First-principles data

compound & symmetry & theory & result \\
\hline
YFe4Al & F-43m & r2SCAN with spin–orbit coupling & orbital contribution to the Y magnetic moment with spins oriented along the a axis -0.004 μ_B; orbital contribution to the Fe magnetic moment with spins oriented along the a axis 0.040 μ_B \\
Pt8NiMn2 & C2/m & r2SCAN with spin–orbit coupling & orbital contribution to the Mn magnetic moment with spins oriented along [0.17 0 1] 0.030 μ_B; orbital contribution to the Ni magnetic moment with spins oriented along [0.17 0 1] 0.020 μ_B; orbital magnetic moment of manganese with spins along the b axis 0.033 μ_B; orbital magnetic moment of nickel with spins along the b axis 0.029 μ_B \\
Ni21Fe2B6 & Fm-3m & r2SCAN with spin–orbit coupling & orbital contribution to the Fe magnetic moment with spins oriented along the a axis 0.050 μ_B \\
CrScC2 & P63/mmc & r2SCAN with spin–orbit coupling & orbital contribution to the Cr magnetic moment with spins oriented along the a axis -0.009 μ_B; orbital moment μL of Cr for spins parallel to the c axis -0.019 μ_B \\
Ti4VCo5 & P4/mmm & r2SCAN with spin–orbit coupling & orbital contribution to the V magnetic moment with spins oriented along the a axis -0.002 μ_B \\
Ru3Co3ScP4 & P-6m2 & r2SCAN with spin–orbit coupling & orbital contribution to the Ru magnetic moment with spins oriented along the a axis -0.005 μ_B \\
Fe3VNb2 & P63/mmc & r2SCAN with spin–orbit coupling & orbital moment μL of Nb for spins parallel to the c axis -0.001 μ_B; orbital contribution to the Nb magnetic moment with spins oriented along the a axis -0.007 μ_B \\
Cr2AlS4 & Fd-3m & r2SCAN with spin–orbit coupling & orbital contribution to the Cr magnetic moment with spins oriented along the a axis -0.019 μ_B \\